Ag6Zn5Al (space group Cmmm) by DFT-r2SCAN => hyperbolic bandwidth 0.00 eV, interband ε2 averaged over 800–2500 nm 6.2
LaMnN3 (space group C2/m) by r2SCAN with independent particles and HSE06's gap => spread of the absorption onset energy E_onset between polarisations 0.12 eV, electronic contribution to the relative permittivity at the independent-particle level 8.97, theoretical maximum solar cell efficiency for a film 30 nm thick 7.2 %, absorption coefficient at 589 nm 0.00 per μm
Zn3STe2 (space group Cmc2_1, no. 36) by PET-OMAD-S (machine-learned potential) => formation enthalpy -0.52 eV per atom
ScPSe2S2 (space group P-1, no. 2), at a temperature of 600 K by r2SCAN+rVV10 => frequency at 50% cumulative lattice thermal conductivity for 100 nm grains 38 cm-1, frequency at 90% cumulative lattice thermal conductivity for 100 nm grains 105 cm-1
Zr3HfO8 (space group P1, no. 1), chlorine-on-oxygen substitution, Wyckoff position 1a (0.34, 0.36, 0.4) by r2SCAN with HSE06 band edges => ZPL (h⁺ capture at q = 0) 4.76 eV, Franck-Condon shift dFC for capture of a hole by a center of charge 0 0.68 eV, average phonon energy ⟨ħω⟩ for hole trapping at a defect of charge 0 69 meV, lower bound on the Huang–Rhys factor S for hole capture in charge state 0 9.8, classical barrier ΔEb for non-radiative hole capture in the 0 charge state 6.13 eV, Eem (radiative h⁺ capture, initial charge 0) 4.08 eV
MgSbAsO6 (space group P-31c), at 600 K by DFT-r2SCAN => median velocity of phonons carrying heat along the best-conducting direction 3.3 km s⁻¹, median τph (heat carriers, highest-κ direction) 4.6 ps
ZnMg2Ca3 (space group P4/mmm, no. 123) by DFT-r2SCAN => orbital-resolved DOS at EF for Ca 3d (eV⁻¹ per Ca atom) 0.78, orbital-resolved DOS at EF for Zn 3d (eV⁻¹ per Zn atom) 0.006
C2H6FeO6 (space group P2_1/c, no. 14) by DFT-HSE06 => max abs(m) in Fe atomic spheres 3.49 μB
zincblende zinc monoselenide, migration of the aluminum interstitial, q = +3 by RPA+ on HSE06's orbitals (remark: In r2SCAN a form with the displaced host atom further from the guest, or the host further rearranged, lies up to 0.2 eV below the lowest compact form; this method missed its lab check) => migration barrier in all three dimensions 1.65 eV
Fe(110) on Ti-ended PbTiO3(100) (tetragonal perovskite structure) by r2SCAN+rVV10 (remark: this method failed a lab check: a work of adhesion's change between two substrates) => interface separation energy 1.92 J/m², effective work of adhesion min(W_sep, 2γ_metal) 1.92 J/m², contact angle 109 degrees
Sn2ZnMnO6 (space group R3, no. 146) by rigid-ion Morse (force field) (remark: without LO-TO splitting) => highest Γ-point phonon frequency 744 cm-1
LaCr2CmO6 (space group Pmc2_1, no. 26) by r2SCAN+U => effective hole mass parallel to a 5.0 mₑ, mh* (∥ b) 5.1 mₑ, hole effective mass along c 5.4 mₑ
AlCuAu2 (space group Cm, no. 8) by DFT-r2SCAN => V/N 15.2 Å³/atom
SrCdSe2O6 (space group P2_1/c, no. 14) by DFT-r2SCAN => bulk modulus 34 GPa
CuPt3Mg2 (space group Cmmm, no. 65) by DFT-r2SCAN => bulk modulus 160 GPa
ZrMg2S4 (space group C2/m, no. 12) by r2SCAN+D3(BJ)-ATM (remark: doubtful: it includes the strain energy of another functional's geometry) => formation enthalpy -1.71 eV per atom